Computed values

Task: estimate the DFT-r2SCAN result for Co3 Ni1 Sc2 [No. 194].
Answer: N_3d(EF) of Sc in states/(eV·Sc atom) 0.37, N_3d(EF) of Co in states/(eV·Co atom) 0.50 and N_3d(EF) of Ni in states/(eV·Ni atom) 0.50

Q: What does HSE06+SOC give for holes in Sr2ScGaO5 [Ima2]?
A: The Seebeck coefficient (1e+18 cm⁻³ doping, 900 K) is 741 μV K⁻¹, the Seebeck coefficient (1e+19 cm⁻³ doping, 900 K) is 542 μV K⁻¹, the Seebeck coefficient (1e+20 cm⁻³ doping, 900 K) is 345 μV K⁻¹ and the Seebeck coefficient (1e+21 cm⁻³ doping, 900 K) is 153 μV K⁻¹.

Task: estimate the r2SCANh result for In4 O9 Ru1 Si2 Sn2 [No. 139].
Answer: computed smallest direct gap 2.07 eV, computed band-gap energy (incl. SOC) 2.01 eV, D_calc 6.80 g/cm3 and energy above the lowest-energy combination of other phases 59 meV/atom

Q: What does DFT-r2SCAN give for VRh4Pt [Cmmm]?
A: The bulk elastic modulus is 276 GPa.

Q: What does HISS give for Ca2NiRh [Immm]?
A: The V/N is 19.7 Å^3/atom.

Task: estimate the r2SCAN with HSE06 band edges result for a N dopant on a S site in Ag2 Hg1 S4 Si1 [No. 31] (Wyckoff 2a (0, 0.39, 0.87), at the chemical potential limit that most favors the defect).
Answer: formation energy E_f of the defect with charge -1 for a Fermi level at the top of the valence band 3.53 eV

Q: What does DFT-r2SCAN give for the (110) surface of Zn4B6O12Te [I-43m] (ending in half a plane of B over 2 O, from the bulk band edges)?
A: The conduction band minimum below the vacuum level is 2.23 eV.

Q: What does DFT-r2SCAN give for Cr1 Cu1 S3 Sr1 [No. 63] (T = 300 K)?
A: The κph is 3.8 W/m·K, the isotope-pure lattice thermal conductivity (LTC) is 3.8 W/m·K, the κL at 100 nm grain size is 2.8 W/m·K, the phonon thermal diffusivity Dph is 1.9 mm²/s, the volumetric specific heat at constant volume is 2.04 MJ/(m³ K) and the heat-capacity-weighted anharmonic phonon linewidth as a percentage of frequency is 2.1.

Task: estimate the DFT-r2SCAN result for Ba1 In2 La1 [No. 123] (remark: metallic, and in good metals electrons carry most of the heat).
Answer: K/μ 2.00, longitudinal sound velocity 3.12 km s⁻¹, sound velocity vT (shear mode) 1.71 km s⁻¹, average elastic wave velocity vm 1.91 km s⁻¹, Debye characteristic temperature 174 K and glass limit of κ_lat 0.34 W/m·K

Q: What does DFT-r2SCAN give for Y1 Zr5 [No. 189]?
A: The ε1 at 633 nm is -1.5 and the ε2 at 633 nm is 32.

Task: estimate the r2SCAN+rVV10 shifted to the HSE06 gap result for Br6 In1 Sr1 Tm1 [No. 163].
Answer: no(589 nm) 1.96 and n (E ∥ c, λ = 589 nm) 1.94

Task: estimate the DFT-r2SCAN result for Ga-1212 (Sr2YCu2GaO7).
Answer: occupation n_4p per Ga atom 0.8, occupied Ga 4p band centre relative to the VBM -3.72 eV, occupation n_2p per O atom 5.1 and occupied O 2p band centre relative to the VBM -3.08 eV

Task: estimate the DFT-r2SCAN result for Sr2La3C10 [I4/mmm].
Answer: ΔHf -0.22 eV atom⁻¹

Task: estimate the DFT-r2SCAN result for double perovskite Sr2AlTaO6 [No. 225].
Answer: bulk elastic modulus 189 GPa

Task: estimate the r2SCAN+rVV10 result for Ca2PI(0001) on InN(0001)A.
Answer: W_sep 0.65 J/m2 and closest atomic contact across the interface 2.44 angstrom

Task: estimate the r2SCAN+rVV10 result for Bi1 Rb1 Si1 Te4 [No. 11].
Answer: E_hull 46 meV/atom, cohesive energy 3.04 eV atom⁻¹, D_calc 5.45 g/cm3 and E_form (SOC) -0.401 eV atom⁻¹

Task: estimate the DFT-r2SCAN result for Ag3 Au12 Sb1 [No. 123].
Answer: N_4d(EF) of Ag in states/(eV·Ag atom) 0.042, N_5d(EF) of Au in states/(eV·Au atom) 0.081, N_5s(EF) of Sb in states/(eV·Sb atom) 0.046 and N_5p(EF) of Sb in states/(eV·Sb atom) 0.49

Q: What does DFT-r2SCAN give for C2 Ta1 W2 [No. 71]?
A: The D_calc is 15.84 g/cm3, the average nearest-neighbour interatomic distance is 2.129 angstrom, the cell parameter a is 3.022 angstrom, the lattice parameter b is 4.343 angstrom, the c lattice constant is 9.147 angstrom and the avg. NN distance at the Ta site (4 neighbors) is 2.171 angstrom.

Task: estimate the DFT-r2SCAN result for the (11-20) Co1 Ge2 Sr1 surface [No. 166] (d_slab = 4.0 Å) (remark: doubtful).
Answer: workfunction 3.52 eV

Q: What does r2SCAN+SOC give for Al13 In3 S21 [No. 8]?
A: The valence-band spin splitting Δv is 2 meV and the energy separation of the spin-split conduction bands is 31 meV.

Q: What does r2SCAN+rVV10 give for Hg1 Se1 Sn1 [No. 63]?
A: The EFG tensor eigenvalue Vzz for Sn is 15.4 ×10²¹ V/m², the Sn-site field-gradient asymmetry parameter is 0.60, the EFG tensor eigenvalue Vzz for Se is 5.73 ×10²¹ V/m² and the Se-site field-gradient asymmetry parameter is 0.01.

Task: estimate the DFT-HSE06 result for CaMg2(SO4)3 [P63/m].
Answer: computed bandgap 7.84 eV

Q: What does mTASK give for ordered MgSe0.125Te0.875 [No. 25] (uniaxially strained by +4.5% along [010], zero transverse strain)?
A: The average electron effective mass is 0.34 m0.

Task: estimate the r2SCAN+rVV10 and r2SCAN result for Cs2 S3 [No. 36] (remark: signs depend on the cell's orientation).
Answer: piezoelectric modulus d15 9.5 pC/N, piezoelectric modulus d24 3.7 pC/N, piezoelectric modulus d31 -11.5 pC/N, piezoelectric modulus d32 4.4 pC/N and piezoelectric modulus d33 7.9 pC/N

Task: estimate the DFT-r2SCAN result for Na2HgSnS4 [I-4].
Answer: elastic stiffness coefficient c33 27.80 GPa, elastic stiffness coefficient c44 15.89 GPa, highest Gamma-point phonon wavenumber of the calculated cell 345.4 cm⁻¹, Voigt-Reuss-Hill Poisson ratio ν_VRH 0.377, longitudinal sound velocity vl (polycrystalline) 3.308 km s⁻¹ and S-wave velocity of the polycrystalline material 1.470 km s⁻¹

Task: estimate the r2SCAN+U result for F6 Mn1 Sr1 [No. 163].
Answer: mean Mn spin magnetic moment including the spin polarization it induces 3 μ_B

Task: estimate the HSE06 with r2SCAN's spin-orbit shift result for monolayer PdSe2 stacked on monolayer ZrS2.
Answer: computed band gap of the bottom layer 1.981 eV and computed band gap of the top layer 2.252 eV

Q: What does DFT-r2SCAN give for Ca2 Rh1 [No. 12]?
A: The bulk elastic modulus is 37 GPa.

Q: What does r2SCAN+U+rVV10 give for Cl1 Cr1 O1 [No. 59]?
A: The mh* (∥ layers) is 0.95 m0, the mh* (DOS) is 0.94 m0, the effective density of states in the valence band at 300 K is 2.3e+19 cm⁻³, the E(VB) − E(VB−1) in the spin channel of the valence-band maximum is 0.45 eV and the separation of the valence-band edges of the two spin channels is 1.61 eV.

Q: What does r2SCAN+rVV10 give for Sr2SnTeSe5 [Cmc21]?
A: The EFG tensor eigenvalue Vzz for Sn is -7.84 ×10²¹ V/m², the Sn-site field-gradient asymmetry parameter is 0.76, the EFG tensor eigenvalue Vzz for Te is -63.0 ×10²¹ V/m² and the Te-site field-gradient asymmetry parameter is 0.05.

Q: What does PET-OMat-S (machine-learned potential) give for Ag2 Al9 Cu1 [No. 12]?
A: The frequency of the lowest Γ-point optical mode (negative values denote imaginary frequencies) is 38.76 cm⁻¹.

Task: estimate the DFT-r2SCAN result for Fe1 Rb1 Te2 [No. 15].
Answer: ΔHf -0.66 eV atom⁻¹